DFT (r2SCAN) run on Sc4SSe5 (No. 12), [100] axis strained uniaxially by +0.8% finished: longest distance from Sc to its first shell of neighbours = 2.809 Å, mean transverse strain = -0.203 %